crystal	space group	system	method	remark	result
orthorhombic YInRu₂O₇	Imma, #74	-	PBEsol	not the ground state; doubtful	E_form -1.7 eV/atom
SnB4O7	Pmn21	Sn vacancy	r2SCAN with HSE06 band edges	further charges may be stable	N_unpaired (q = -1) 1; N_unpaired (q = -2) 0.00
IrPd3Ge4	Pm	-	r2SCAN	-	Ir 5d contribution to N(E_F) in states per eV per Ir atom 0.33; Pd 4d contribution to N(E_F) in states per eV per Pd atom 0.16; Ge 4s contribution to N(E_F) in states per eV per Ge atom 0.056; Ge 4p contribution to N(E_F) in states per eV per Ge atom 0.19
defect chalcopyrite mercury gallium telluride	-	-	HSE06	-	ion-clamped dielectric constant 9.29; real part of the refractive index 3.05; birefringence 0.024; electronic zero-frequency reflectivity R(0) 0.256; electronic polarizability 39.0 Å³ per formula unit
trigonal Fe₂AlGe₂	P3m1, #156	-	r2SCAN+rVV10	-	elastic shear modulus 63 GPa; E 156 GPa
rhombohedral CuTaF₆	R3̄, #148	electrons as charge carriers	HSE06+SOC	The electrons are so heavy that they may hop rather than move in bands, which the calculation assumes	peak thermoelectric power factor per relaxation time at 300 K 12 ×10¹⁰ W/(m K² s); peak thermoelectric power factor per relaxation time at 600 K 10 ×10¹⁰ W/(m K² s); peak thermoelectric power factor per relaxation time at 900 K 8.2 ×10¹⁰ W/(m K² s)
monoclinic RhAgP₂O₈	C2/m, #12	(001)-plane biaxial strain: +1%	r2SCAN	doubtful	net magnetization 0.1 Bohr magnetons per atom
A15 Nb₃Si	Pm3̄n, #223	-	r2SCAN	-	vibrational contribution to the free energy at 50 K 32 meV atom⁻¹; vibrational contribution to the free energy at 100 K 29 meV atom⁻¹; vibrational contribution to the free energy at 200 K 12 meV atom⁻¹; vibrational contribution to the free energy at 298 K -16 meV atom⁻¹; vibrational contribution to the free energy at 600 K -145 meV atom⁻¹; vibrational contribution to the free energy at 1000 K -375 meV atom⁻¹
cubic ScS(100)/CrVO4-type InVO₄(001) interface	-	-	r2SCAN+rVV10	this method failed a lab check: work of separation	work of separation 1.93 J m⁻²
tetragonal NiCoS₂	P4̄m2, #115	-	r2SCAN+rVV10	-	volume per atom 16 Å³ per atom
monoclinic EuAu₂(SO₄)₄	C2/m, #12	-	r2SCAN	-	magnitude of the Eu spin magnetic moment with spin-orbit coupling 6.33 Bohr magnetons; magnitude of the Au spin magnetic moment with spin-orbit coupling 0.01 Bohr magnetons; net spin moment with SOC 6.42 μB per formula unit
ZrGa/diamond(100)	-	-	r2SCAN	-	interfacial energy per unit area (γ_int) 3.74 J m⁻²
cubic La₃TlC	Pm3̄m, #221	-	r2SCAN	-	⟨q_Bader⟩(La) 1.34 e; ⟨q_Bader⟩(Tl) -2.02 e; ⟨q_Bader⟩(C) -2.01 e
monoclinic Lu₅MgHf₂N₈	C2/m, #12	(001) surface	r2SCAN	-	surface energy σ 1.4 J m⁻²
tetragonal W₂SiB₂	P4/mbm, #127	-	r2SCAN	-	E_form -0.1 eV/atom
FeZrTe	F-43m	-	r2SCAN	signs depend on the cell's orientation	electro-optic tensor element r41 1.77 pm/V